With PET-OMat-S (machine-learned potential), we obtain for DyAgCu₄ (space group F4̄3m) a volume of the unit cell (24 atoms) of 362.6 Å³ and a volume per atom of 15.11 Å³. Calculations on Tl₂MnSnCl₆ (space group R3̄) with r2SCAN+U+rVV10 yield a volume of the unit cell (hexagonal axes, Z = 3) of 836.7 Å³. Calculations on Mg₃Nb₂O₈ (space group R3̄m) with OFR2 yield a volume of the unit cell (hexagonal axes) of 461.0 Å³ and a number of atoms in the cell of 39. With r²SCAN, we obtain for Ag3In (space group P63/mmc) a volume of the unit cell (Z = 2) of 146.7 Å³. With r²SCAN, we obtain for Ba₂LaTi₃H₃O₆ (space group P3̄m1) a volume of the unit cell of 190.5 Å³, a number of formula units Z of 1 and a volume per atom of 12.70 Å³. With AM05+U, we obtain for cubic SrTiO₃ a volume of the unit cell of 60.33 Å³ and a number of atoms in the cell of 5. Calculations on hexagonal GeSb₂Te₄ with r²SCAN yield a volume of the unit cell (hexagonal axes, Z = 3) of 672.8 Å³ and a volume per atom of 32.04 Å³. With r2SCAN+D3(BJ), we obtain for zinc-blende BeS (space group F-43m) a volume of the unit cell of 114.4 Å³ and a number of atoms in the cell of 8. Calculations on BiRhTe (space group P2₁3) with r2SCAN+rVV10 yield a volume of the unit cell (Z = 4) of 279.4 Å³. Calculations on marcasite-type RuAs2 (space group Pnnm) with GGA-PBE yield a volume of the unit cell of 103.4 Å³ and a number of formula units Z of 2. Calculations on Rb2CuGeCl5 (space group Cmc21) with r2SCAN+rVV10 yield a volume of the unit cell (Z = 4) of 961.2 Å³. Calculations on LaS2 (space group C2/m) with LDA yield a volume of the unit cell (Z = 4) of 291.5 Å³. With r²SCAN, we obtain for LaTa4O12 (space group Im-3m) a volume of the unit cell of 489.6 Å³, a number of atoms in the cell of 34 and a volume per atom of 14.40 Å³. Calculations on MnFePd₆ (space group P4/mmm) with GGA-PBEsol yield a volume of the unit cell (8 atoms) of 113.0 Å³. Calculations on CdZn₃O₄ (space group P3m1) with GGA-PBEsol yield a volume of the unit cell of 101.8 Å³, a number of atoms in the cell of 8 and a volume per atom of 12.73 Å³. With r²SCAN, we obtain for MgRuIr₂ (space group P4/mmm) a volume of the unit cell of 58.08 Å³, a number of formula units Z of 1 and a volume per atom of 14.52 Å³. Calculations on Sr₂SnSe₃ (space group Immm) with r2SCAN+rVV10 yield a volume of the unit cell (Z = 2) of 353.3 Å³ and a volume per atom of 29.44 Å³. With mBEEF, we obtain for Sr3TaNbO8 (space group R3m) a volume of the unit cell (hexagonal axes) of 626.3 Å³, a number of formula units Z of 3 and a volume per atom of 16.06 Å³. With r2SCAN+rVV10, we obtain for Be₃Mo₄S₁₁ (space group P6̄) a volume of the unit cell (Z = 1) of 341.1 Å³ and a volume per atom of 18.95 Å³. With r2SCAN+U+rVV10, we obtain for K₂Hg₂NiBr₈ (space group P1̄) a volume of the unit cell of 388.8 Å³ and a number of atoms in the cell of 13. With GGA-PBEsol, we obtain for In₂ScAl₂N₅ (space group I4̄m2) a volume of the unit cell of 261.8 Å³ and a number of formula units Z of 2. With r²SCAN, we obtain for Mn₄CuAl₃ (space group I4/mmm) a volume of the unit cell of 214.6 Å³ and a number of atoms in the cell of 16. With r2SCAN+U, we obtain for NiPtO₄ (space group Cmmm) a volume of the unit cell (12 atoms) of 125.2 Å³ and a volume per atom of 10.43 Å³. Calculations on Cs2PdIrO4 (space group Amm2) with r²SCAN yield a volume of the unit cell (Z = 2) of 392.6 Å³.